First-principles data

Calculations on MoV₁₁ [Immm, orthorhombic] with DFT (r2SCAN) yield a logarithmic derivative of the magnetic moment with respect to volume of 13.9.
With DFT (r2SCAN), we obtain for ordered Sc₃Ga₀.₅Al₀.₅ [P4/mmm, tetragonal] a logarithmic derivative of the magnetic moment with respect to volume of 0.61 and a bulk modulus of 65.6 GPa.
With DFT (r2SCAN), we obtain for Ga₄CuMnSc₂ [Amm2, orthorhombic] a logarithmic derivative of the magnetic moment with respect to volume of 0.91 and a bulk modulus of 94.7 GPa.
With DFT (r2SCAN), we obtain for Al₅Co₆Nb [Cmmm, orthorhombic] a logarithmic derivative of the magnetic moment with respect to volume of 2.30 and a bulk modulus of 178 GPa.
Calculations on Ir₂FeTi [P4/mmm, tetragonal] with DFT (r2SCAN) yield a logarithmic derivative of the magnetic moment with respect to volume of 0.98 and a bulk modulus of 238 GPa.
With DFT (r2SCAN), we obtain for Y12Fe6In [Im-3] a logarithmic derivative of the magnetic moment with respect to volume of 0.84 and a bulk modulus of 53.5 GPa.
Calculations on Ni₅Co [C2/m, monoclinic] with DFT (r2SCAN) yield a logarithmic derivative of the magnetic moment with respect to volume of 0.65 and a bulk modulus of 219 GPa.
With DFT (r2SCAN), we obtain for Fe₂YGeSi [I4mm, tetragonal] a logarithmic derivative of the magnetic moment with respect to volume of 0.63 and a bulk modulus of 120 GPa.
With DFT (r2SCAN), we obtain for SnCr₄Se₈ [F4̄3m, cubic] a logarithmic derivative of the magnetic moment with respect to volume of 0.50 and a bulk modulus of 51.4 GPa.
Calculations on TlDy₂ [Pmmn, orthorhombic] with DFT (r2SCAN) (remark: 4f moments left out) yield a logarithmic derivative of the magnetic moment with respect to volume of 0.11 and a bulk modulus of 58.7 GPa.
With DFT (r2SCAN), we obtain for Sc₃As₂ [P4/m, tetragonal] a logarithmic derivative of the magnetic moment with respect to volume of 1.29 and a bulk modulus of 84.0 GPa.
Calculations on Cr₄Zr₄Si₇ [I4/mmm, tetragonal] with DFT (r2SCAN) yield a logarithmic derivative of the magnetic moment with respect to volume of 2.88 and a bulk modulus of 135 GPa.
With DFT (r2SCAN), we obtain for Al₅GaTi₆ [P2/m, monoclinic] a logarithmic derivative of the magnetic moment with respect to volume of 2.07 and a bulk modulus of 120 GPa.
With DFT (r2SCAN), we obtain for V6WCr [Cmmm] a logarithmic derivative of the magnetic moment with respect to volume of 11.2 and a bulk modulus of 172 GPa.
With r2SCAN+U, we obtain for Fe₂YSr₃O₉ [P3̄m1, trigonal] a logarithmic derivative of the magnetic moment with respect to volume of 0.46 and a bulk modulus of 131 GPa.
With DFT (r2SCAN), we obtain for ZnCo₄Ti₅ [P4/mmm, tetragonal] a logarithmic derivative of the magnetic moment with respect to volume of 1.76 and a bulk modulus of 150 GPa.
Calculations on Sn₆CuTi₁₀ [P3̄1m, trigonal] with DFT (r2SCAN) yield a logarithmic derivative of the magnetic moment with respect to volume of 3.87 and a bulk modulus of 111 GPa.
Calculations on CuPtMn₂ [I4̄m2, tetragonal] with DFT (r2SCAN) yield a logarithmic derivative of the magnetic moment with respect to volume of 0.56 and a bulk modulus of 145 GPa.
With r2SCAN+U, we obtain for BiCu3Ni4O12 [Im-3] a logarithmic derivative of the magnetic moment with respect to volume of 1.64 and a bulk modulus of 201 GPa.
With DFT (r2SCAN), we obtain for Al₂₀Cr₂Ca [Fd3̄m, cubic] a logarithmic derivative of the magnetic moment with respect to volume of 3.40 and a bulk modulus of 88.3 GPa.
Calculations on Co₅NiSe₈ [F4̄3m, cubic] with DFT (r2SCAN) yield a logarithmic derivative of the magnetic moment with respect to volume of 3.39 and a bulk modulus of 90.2 GPa.
Calculations on Al₆Fe₆Zr [Immm, orthorhombic] with DFT (r2SCAN) yield a logarithmic derivative of the magnetic moment with respect to volume of 1.91 and a bulk modulus of 123 GPa.
With DFT (r2SCAN), we obtain for Au₃Mn [Pmmn, orthorhombic] a logarithmic derivative of the magnetic moment with respect to volume of 0.21 and a bulk modulus of 136 GPa.
Experiment gives Eu3S4 (I-43d) a bulk modulus of 92 GPa (single crystal). With DFT (r2SCAN), we obtain for Eu3S4 [I-43d] a logarithmic derivative of the magnetic moment with respect to volume of 0.08 and a bulk modulus of 66.2 GPa.
Calculations on Al₂PdFe₂B₂ [Cmmm, orthorhombic] with DFT (r2SCAN) yield a logarithmic derivative of the magnetic moment with respect to volume of 0.95 and a bulk modulus of 199 GPa.
Calculations on CuFe₂O₁₀P₂ [P2₁/c, monoclinic] with r2SCAN+U yield a logarithmic derivative of the magnetic moment with respect to volume of 0.13 and a bulk modulus of 86.3 GPa.
With DFT (r2SCAN), we obtain for Co₆TbGe₆ [P6/mmm, hexagonal] (remark: 4f moments left out) a logarithmic derivative of the magnetic moment with respect to volume of 7.69 and a bulk modulus of 142 GPa.
With DFT (r2SCAN), we obtain for Ni9CuSb2 [P4/mmm] a logarithmic derivative of the magnetic moment with respect to volume of 2.05 and a bulk modulus of 190 GPa.
With DFT (r2SCAN), we obtain for Pt₂V₃Ti₃ [Pmm2, orthorhombic] a logarithmic derivative of the magnetic moment with respect to volume of 8.07 and a bulk modulus of 186 GPa.
Calculations on Cr₄Ti₂Si₅ [Ibam, orthorhombic] with DFT (r2SCAN) yield a logarithmic derivative of the magnetic moment with respect to volume of 6.95 and a bulk modulus of 160 GPa.
Calculations on IrFeV₆ [Pm3̄, cubic] with DFT (r2SCAN) yield a logarithmic derivative of the magnetic moment with respect to volume of 3.84 and a bulk modulus of 218 GPa.
Calculations on Ta6MnAl6 [R-3m] with DFT (r2SCAN) yield a logarithmic derivative of the magnetic moment with respect to volume of 1.21 and a bulk modulus of 172 GPa.